DFT results

compound & space group & case & experiment & method & result \\
\hline
Zr6Ru7Ga16 & Fm-3m, no. 225 & - & - & r2SCAN & closest Ru–Ga contact distance 2.53 angstrom; closest Zr–Ga contact distance 2.81 angstrom \\
1:2 ordered perovskite barium magnesium tantalate & - & - & - & r2SCAN & E_f -3.31 eV/atom \\
sodium chloride (NaCl) & P63/mmc, no. 194 & - & NaCl (Fm-3m): band gap = 8.97 eV & LDA (VWN) & calculated band gap 4.44 eV \\
Ta6Nb2Au & C2/m & - & - & r2SCAN & elastic modulus c44 53.6 GPa; elastic modulus c55 49.5 GPa; elastic modulus c66 61.3 GPa; elastic modulus c15 0.8 GPa; elastic modulus c25 -13.1 GPa; elastic modulus c35 6.5 GPa \\
Li8ZrO6 & R-3, no. 148 & - & - & HSE06 & calculated smallest direct gap 6.90 eV; calculated E_g (with SOC) 6.64 eV \\
Ca4PbBiF & Cmcm & - & - & r2SCAN+rVV10 & closest Ca–F contact distance 2.37 angstrom; closest Ca–Pb contact distance 3.16 angstrom; closest Ca–Bi contact distance 3.26 angstrom \\
Y3As2Bi & P-3m1 & P-3m1 order with 17% unlike pairs & - & MACE-MPA-0 (machine-learned potential) & E_f -1.32 eV/atom \\
LaCuZr2N4 & Cmcm, no. 63 & - & - & r2SCAN & absolute value of the nuclear quadrupole coupling constant of copper 1.39 MHz; highest NQR transition frequency for Cu 0.698 MHz; Zr-site V_zz 3.53 ×10²¹ V/m²; electric field gradient asymmetry η at the zirconium nucleus 0.81; absolute value of the nuclear quadrupole coupling constant of zirconium 15.0 MHz; highest NQR transition frequency for Zr 4.10 MHz \\
bismuth nickelate (BiNiO3) & R-3, no. 148 & - & - & r2SCAN+U & Ni-projected spin moment magnitude from a calculation with spin-orbit coupling 1.64 μB; O-projected spin moment magnitude from a calculation with spin-orbit coupling 0.16 μB; total spin magnetic moment with spin-orbit coupling 1.10 μB per formula unit \\
A15 trimolybdenum silicide & Pm-3n, no. 223 & neutral v_{Si}, Si-rich & - & r2SCAN & formation energy of the unrelaxed defect 3.73 eV; change in net magnetic moment 0.0 μB \\
CuCrZrS4 & P2/m & - & - & r2SCAN & E_hull 75 meV atom⁻¹; energy of cohesion 4.72 eV/atom; mass per unit volume 4.34 g/cm³ \\
Ba6PN2 & C2/m, no. 12 & - & - & r2SCAN+rVV10 & E_f -0.72 eV/atom \\